First-principles data

compound; method; remark; vibrational entropy S_vib at 300 K [k_B per atom]; zero-point energy [meV atom⁻¹]
amorphous Ta67Ga19Ba14 oxide; r2SCAN+rVV10; a learned potential made the glass; 2.57; 69.4
amorphous C61Si33H6 at 2.788 g/cm³; r2SCAN+rVV10; a learned potential made the glass; 1.009; 128
amorphous Fe85.4B13.2Hf1.4; r²SCAN; a learned potential made the glass; 3.19; 44.8
a-Fe0.76P0.24; r²SCAN; a learned potential made the glass; 3.33; 41.0
melt-quenched amorphous Mo0.58Si0.12B0.06N0.24; r²SCAN; a learned potential made the glass; 2.79; 56.5
amorphous Sb21As10Se69; r2SCAN+rVV10; a learned potential made the glass; 5.34; 23.1
melt-quenched amorphous In0.89Hf0.11O1.555; r2SCAN+rVV10; a learned potential made the glass; 2.71; 60.2
melt-quenched amorphous Al0.82Y0.18O1.5; r2SCAN+rVV10; a learned potential made the glass; 1.76; 85.8
melt-quenched amorphous HfLaZrOxNy (Hf:La:Zr = 50:39:11, O:N = 87:13); r2SCAN+rVV10; a learned potential made the glass; 2.73; 60.4
melt-quenched amorphous Al0.86Mg0.14O1.43; r2SCAN+rVV10; a learned potential made the glass; 1.61; 89.4
melt-quenched amorphous In0.5Mg0.3W0.2O1.65; r2SCAN+rVV10; a learned potential made the glass; 2.53; 67.0
amorphous Zr53La47 oxide; r2SCAN+rVV10; a learned potential made the glass; 2.72; 58.8
melt-quenched amorphous Sn0.54Zn0.31Zr0.08In0.07O1.655; r2SCAN+rVV10; a learned potential made the glass; 2.50; 65.2
melt-quenched amorphous Sb0.22Se0.78; r2SCAN+rVV10; -; 5.41; 22.6
melt-quenched amorphous Zn0.77Ge0.13Si0.1O1.23; r2SCAN+rVV10; a learned potential made the glass; 2.59; 67.3
melt-quenched amorphous Bi0.69Al0.21Si0.1O1.55; r2SCAN+rVV10; a learned potential made the glass; 2.97; 63.3
amorphous Fe81B10P9; r²SCAN; a learned potential made the glass; 3.21; 44.2
melt-quenched amorphous Si–C–N–H (23 at.% Si, 29 at.% C, 25 at.% N and 23 at.% H, ρ = 2.001 g/cm³); r2SCAN+rVV10; a learned potential made the glass; 1.141; 160
a-Co0.71Mo0.08P0.21; r²SCAN; a learned potential made the glass; 3.37; 40.8
amorphous Hf60Y22Al18 oxynitride with 20% N; r2SCAN+rVV10; a learned potential made the glass; 2.37; 69.5
amorphous W50B40Ti10; r²SCAN; a learned potential made the glass; 2.92; 59.3
melt-quenched amorphous Si0.5Te0.5O2; r2SCAN+rVV10; a learned potential made the glass; 2.30; 82.7
melt-quenched amorphous Si–C–H (12 at.% Si, 55 at.% C and 33 at.% H, ρ = 2.372 g/cm³); r2SCAN+rVV10; "a learned potential made the glass; the glass is under strong stress"; 0.746; 200
a-Zr0.73Co0.27; r²SCAN; a learned potential made the glass; 4.57; 25.6